Calculated properties

formula; symmetry; case; theory; result
Bi4GeSnTe8; Cm, No. 8; nanosheet, 2-layer-thick film; r2SCAN+D3(BJ); cleaving energy 0.36 J/m2
Ca4In2N; I41/amd; -; DFT (r2SCAN); cell volume per atom 24.8 Å3/atom
BaIr2Al3; Cmcm; -; DFT (r2SCAN); "reflectance at 450 nm 44 %; reflectance at 550 nm 44 %; reflectance at 633 nm 51 %; reflectance at 650 nm 52 %"
Pd5NiGe4; Pm; +0.75% uniaxial strain along [100]; DFT-PBEsol; cell volume per atom 15.2 Å3/atom
Ni2Pt3Ta3; Immm, No. 71; -; DFT (r2SCAN); mean imaginary dielectric constant ε₂ due to interband transitions at wavelengths of 800 to 2500 nm 42
BaBiFSe2; P4/nmm, No. 129; uniaxial strain ε = +1.5% along [110]; hybrid DFT (HSE06); mean lateral strain ε_lat -0.398 %
Al2CNNb4; P-3m1, No. 164; -; DFT (r2SCAN); ρλ along the worst axis 81.1 ×10⁻¹⁶ Ω m²
Cl2H6MgN2; Imma, No. 74; -; r2SCAN+rVV10; "nitrogen 2p occupation number per atom 4.4; occupied N 2p band center relative to the valence band maximum -4.34 eV; hydrogen 1s occupation number per atom 0.5; occupied H 1s band center relative to the valence band maximum -5.74 eV; chlorine 3p occupation number per atom 5.8; occupied Cl 3p band center relative to the valence band maximum -1.18 eV"
MnNbP(001) surface; Pnma, No. 62; terminated by Nb over P; DFT (r2SCAN); specific surface energy 2.29 J/m2
BBaIr; P4/nmm, No. 129; -; r2SCAN+rVV10; bulk modulus B 52 GPa
Au6InSn2; C2/m, No. 12; -; rMS-RPBEl; cell volume per atom 20.0 Å3/atom
C2Cl4S2; P21/c, No. 14; -; HSE06+D3(BJ); calculated lowest direct bandgap 4.304 eV
BaPtSi; P213; -; DFT (r2SCAN); "electric field gradient V_zz at Ba -6.11 ×10²¹ V/m²; (V_xx − V_yy)/V_zz at the Ba site 0.00; magnitude of the Ba quadrupole coupling constant 34.9 MHz; Ba NQR frequency ν_NQR (highest line) 17.4 MHz; electric field gradient V_zz at Si 4.17 ×10²¹ V/m²; (V_xx − V_yy)/V_zz at the Si site 0.00"
B2GeNi2O6; R-3, No. 148; -; hybrid DFT (HSE06); largest absolute integrated magnetization in any Ni atomic sphere 1.71 μ_B
Fe4NbW; P-3m1, No. 164; -; DFT (r2SCAN); bulk modulus B 203 GPa
KF·2H2O; Pmc21; Sr on K's site, in the growth that favours it most; r2SCAN+rVV10 with HSE06 band edges; formation energy with the Fermi level at midgap 0.50 eV